{"compound": "Sc5Ge4", "space_group": "No. 62", "system": "dilute Ga impurity", "method": "DFT (r2SCAN)", "remark": "it replaces Ge; with a chemical potential of -0.87 eV for the replaced atom", "E_sol relative to the pure solute element [eV]": -0.27}
{"compound": "NbP (niobium monophosphide)", "space_group": "No. 109", "system": "dilute Ge impurity", "method": "DFT (r2SCAN)", "remark": "it replaces P; with a chemical potential of -1.6 eV for the replaced atom", "E_sol relative to the pure solute element [eV]": 0.34}
{"compound": "KSbO3-type La3Ir3O11", "system": "dilute Bi impurity", "method": "DFT (r2SCAN)", "remark": "it replaces La; with a chemical potential of -7.81 eV for the replaced atom", "E_sol relative to the pure solute element [eV]": -1.93}
{"compound": "ThAuSi", "space_group": "P-6m2", "system": "dilute Ni solute", "method": "DFT (r2SCAN)", "remark": "it replaces Au; with a chemical potential of -1.08 eV for the replaced atom", "E_sol relative to the pure solute element [eV]": -0.99}
{"compound": "V5Si3", "space_group": "P63/mcm", "system": "dilute Cu solute", "method": "DFT (r2SCAN)", "remark": "it replaces V; with a chemical potential of -0.6 eV for the replaced atom", "E_sol relative to the pure solute element [eV]": 0.95}
{"compound": "Zr2TaRu5Si2", "space_group": "No. 127", "system": "dilute As impurity", "method": "DFT (r2SCAN)", "remark": "it replaces Si; with a chemical potential of -1.73 eV for the replaced atom", "E_sol relative to the pure solute element [eV]": -0.47}
{"compound": "Sc3CoGa5", "space_group": "No. 189", "system": "dilute Al impurity", "method": "DFT (r2SCAN)", "remark": "it replaces Ga; with a chemical potential of -0.79 eV for the replaced atom", "E_sol relative to the pure solute element [eV]": -0.87}
{"compound": "Fe5Si3", "space_group": "P63/mcm", "system": "dilute Cu solute", "method": "DFT (r2SCAN)", "remark": "it replaces Fe; with a chemical potential of -0.16 eV for the replaced atom", "E_sol relative to the pure solute element [eV]": 0.14}
{"compound": "YNi4As2", "space_group": "No. 136", "system": "dilute Cu impurity", "method": "DFT (r2SCAN)", "remark": "it replaces Ni; with a chemical potential of 0.0 eV for the replaced atom", "E_sol relative to the pure solute element [eV]": 0.31}
{"compound": "PrRhIn5", "space_group": "No. 123", "system": "dilute Cr impurity", "method": "DFT (r2SCAN)", "remark": "it replaces Rh; with a chemical potential of -1.67 eV for the replaced atom", "E_sol relative to the pure solute element [eV]": 0.38}
{"compound": "TiRe", "space_group": "No. 221", "system": "dilute Al impurity", "method": "DFT (r2SCAN)", "remark": "it replaces Re; with a chemical potential of -0.52 eV for the replaced atom", "E_sol relative to the pure solute element [eV]": -1.01}
{"compound": "Er2Ni2Al", "space_group": "No. 71", "system": "dilute V impurity", "method": "DFT (r2SCAN)", "remark": "it replaces Al; with a chemical potential of -1.07 eV for the replaced atom", "E_sol relative to the pure solute element [eV]": 0.68}
{"compound": "TaRhGe", "space_group": "No. 62", "system": "dilute As impurity", "method": "DFT (r2SCAN)", "remark": "it replaces Ge; with a chemical potential of -0.69 eV for the replaced atom", "E_sol relative to the pure solute element [eV]": -0.69}
{"compound": "naquite (iron monosilicide)", "system": "dilute Ga impurity", "method": "DFT (r2SCAN)", "remark": "it replaces Si; with a chemical potential of -0.4 eV for the replaced atom", "E_sol relative to the pure solute element [eV]": 0.50}
{"compound": "Fe2P-type Pd2Ge", "system": "dilute Fe impurity", "method": "DFT (r2SCAN)", "remark": "it replaces Ge; with a chemical potential of -1.15 eV for the replaced atom", "E_sol relative to the pure solute element [eV]": 0.42}
{"compound": "SrRuO3 (monostrontium ruthenate)", "space_group": "No. 140", "system": "dilute Sc impurity", "method": "DFT (r2SCAN)", "remark": "it replaces Ru; with a chemical potential of -1.12 eV for the replaced atom", "E_sol relative to the pure solute element [eV]": -8.43}